DFT results

amorphous 79Y2O3–16Al2O3–5La2O3 (mol%) was studied in r2SCAN+rVV10 (remark: a learned potential made the glass), where its density equals 4.97 g/cm³.
Within r2SCAN+rVV10, CsRb2CdBr5 (I4/mcm, No. 140) is found to have a volume of 36 Å³ per atom.
Within r2SCAN+rVV10, Fm-3m ScSb(100) on I4/mmm Sr3Ti2O7(001) is found to have a shortest distance across of 1.91 Å and an interface dipole of 2.73 eV.
HfSn2Se6 (C2/m, No. 12) was studied in r2SCAN+D3(BJ), where its volume equals 26 Å³ per atom.
Within mBEEF, Hf7Mo (P4/mmm, No. 123) (remark: doubtful: it includes the strain energy of another functional's geometry) is found to have a formation energy of 0.1 eV per atom.
PdGeBi (C2/m, No. 12) was studied in r2SCAN meta-GGA, where its states at Fermi level with spin-orbit coupling equals 0.36 per eV per atom.
Within a learned potential, amorphous Sb19Ga13Se68 is found to have a density of 4.948 g/cm³ and a number density of 34.688 atoms/nm³.
Within r2SCAN with HSE06 band edges, an oxygen interstitial in scheelite-type yttrium orthovanadate is found to have a unpaired electrons (charge +2) of 0.00, a unpaired electrons (charge +1) of 1, a unpaired electrons (charge 0) of 0.00 and a unpaired electrons (charge -2) of 0.00.
Within r2SCAN meta-GGA, Sr3Ga2Sn3 (Cmcm) is found to have a colour CIELAB (L*) of 78, a colour CIELAB (a*) of -1, a colour CIELAB (b*) of -3 and a colour CIELAB (C*) of 3.
Within r2SCAN+rVV10, NaCuZrCl6 (P-31c, No. 163) is found to have an electron density of states mass of 17 m_e, an effective density of conduction states at 300 K of 1.7e+21 per cm³, a distance to the next conduction band of 0.00 eV, a hole density of states mass of 39 m_e, an effective density of valence states at 300 K of 6e+21 per cm³ and a distance to the next valence band of 0.00 eV.
Within r2SCAN+rVV10 with HSE06 band edges, F on Se's site in CuGaTeSe (Cc) (in the growth that favours it most) is found to have a formation energy with Fermi level at valence band top (charge +1) of 1.41 eV and a formation energy with Fermi level at valence band top (charge -1) of 2.60 eV.
Within r2SCAN meta-GGA, HfNiGe2 (P4/nmm, No. 129) is found to have a shear modulus of 75.0 GPa, a Young's modulus of 190 GPa, a Poisson ratio of 0.27, a density of 10.1 g/cm³, a hydrostatic bulk modulus of 136 GPa and a universal anisotropy index of 0.42.
Within r2SCAN+rVV10 shifted to the HSE06 gap, CsTmCoS3 (Cmcm, No. 63) (remark: 4f levels left out) is found to have a calculated onset above band gap of 0.05 eV, an onset of direct absorption at 10 per μm of 2.79 eV, a direct absorption at 589 nm of 0.00 per μm and an efficiency of an ideal solar cell 0.5 μm thick by direct absorption of 11.2 %.
Within r2SCAN meta-GGA, Pd5Te2 (C2/c) is found to have a mean Bader basin volume (Pd) of 17.2 Å³ and a mean Bader basin volume (Te) of 20.9 Å³.
LaScC(001) surface (Pmmn, No. 59) (top layer La, then C) was studied in r2SCAN+rVV10, where its work function equals 2.5 eV.
Within r2SCAN+rVV10, Tl3Bi3US8 (R-3m, No. 166) is found to have a mean electron effective mass of 0.24 electron masses.
CsInI4 (P2_1/c, No. 14) was studied in HSE06 hybrid DFT, where its calculated band gap equals 3.1 eV.
La3MgCo (C2/m, No. 12) was studied in r2SCAN meta-GGA, where its unscreened plasma energy of free electrons equals 2.15 eV, its least unscreened plasma energy over polarisations equals 2.07 eV, its lowest plasmon equals 10.26 eV, its plasmonic quality −ε1/ε2 at 633 nm equals 0.25, its sunlight absorbed by an opaque piece equals 37 % and its daylight through a 10 nm film equals 22 %.
the InAs/InAs1−xPx (x = 0.625) heterojunction, coherently strained to (001)-oriented InAs was studied in HSE06 + spin-orbit coupling, where its electron barrier from the first layer into the second equals 0.286 eV, its hole barrier from the first layer into the second equals 0.143 eV, its calculated first layer's gap equals 0.300 eV and its calculated second layer's gap equals 0.728 eV.
Within r2SCAN meta-GGA, a zirconium-on-strontium substitution in SrPd2Ga3 (P6/mmm, No. 191) (doped with 16.7% zirconium) is found to have a density of states within about 0.4 eV of the Fermi level of 0.440 states/eV per atom.
Within r2SCAN shifted to the HSE06 gap + spin-orbit coupling, RbBiCl4 (C2/c) is found to have a refractive index at 589 nm (at 32° from c) of 1.91, a refractive index at 589 nm (at 44° from a) of 1.97 and a refractive index at 589 nm (along b) of 1.98.
Within r2SCAN meta-GGA, Zr2VNi4As4 (Pm) is found to have an electrons per atom (filled shells, Zr 4d) of 3.2, a band centre from the Fermi level (filled shells, Zr 4d) of -3.06 eV, an electrons per atom (filled shells, V 3d) of 4.0, a band centre from the Fermi level (filled shells, V 3d) of -1.95 eV, an electrons per atom (filled shells, Ni 3d) of 8.9 and a band centre from the Fermi level (filled shells, Ni 3d) of -2.30 eV.
α-Hg3S2Cl2 (I2_13, No. 199) was studied in r2SCAN+rVV10, where its mean Bader basin volume (Hg) equals 22.7 Å³, its mean Bader basin volume (S) equals 27.1 Å³ and its mean Bader basin volume (Cl) equals 28.2 Å³.
Y3AlTe6 (R-3, No. 148) was studied in GGA-PBEsol, where its formation energy equals -1.1 eV per atom.
Within r2SCAN+rVV10, NpOCl4 (I4/m, No. 87) is found to have a volume of 26 Å³ per atom.
Within the RPA on formation and cohesion (on r2SCAN's orbitals), Ti2W3Pt (P4/mmm, No. 123) (remark: from hcp Ti) is found to have a formation energy by the RPA of -0.35 eV per atom.
Within HSE06+D3, a two-dimensional crystal of Zr2Sn3Se10 (C2/m, No. 12) (2L) is found to have a cleavage energy of 0.2 J/m².
Pd6In3Ti2Ga (Cmmm) was studied in GGA-PBEsol (remark: without LO-TO splitting), where its highest zone-center phonon frequency equals 266 cm⁻¹.
Lu3Ni6Si2 (Im-3m, No. 229) was studied in r2SCAN meta-GGA, where its nearest neighbours (Ni–Si) equals 2.36 Å and its nearest neighbours (Lu–Ni) equals 2.76 Å.
Within r2SCAN meta-GGA, SmZn12 (I4/mmm) is found to have a states at the Fermi level per eV per atom of its element (Sm 5d) of 0.52 and a states at the Fermi level per eV per atom of its element (Zn 3d) of 0.005.
Tl4Ca3F10 (I4/mmm, No. 139) was studied in r2SCAN meta-GGA, where its electron density of states mass equals 1.9 m_e, its effective density of conduction states at 300 K equals 6.5e+19 per cm³, its distance to the next conduction band equals 0.02 eV, its hole mass equals 2.3 m_e, its hole density of states mass equals 6.5 m_e and its effective density of valence states at 300 K equals 4.1e+20 per cm³.
Within r2SCAN meta-GGA, La2Pt4BiSb3 (P-4m2) is found to have an absorption of a small sphere in water (400 to 700 nm) of 18 μm²/μm³ and an absorption of a small sphere in water (700 to 1350 nm) of 6.9 μm²/μm³.